First-principles data

| crystal | symmetry | system | theory | electronic heat capacity coefficient γ [mJ/(mol K²)] |
|---|---|---|---|---|
| SrRuP | P4/nmm | -1.6% biaxial strain in the (001) plane | PBEsol+DMFT | 4.206 |
| Nb2Te | P4/nmm, no. 129 | - | PBEsol+DMFT | 6.498 |